Calculated properties

Crystal  Space group  Theory  Cell volume V [Å³]  Number of atoms in the cell
C₄H₁₀N₁₆O₈  #2  r2SCAN+rVV10  350.7  38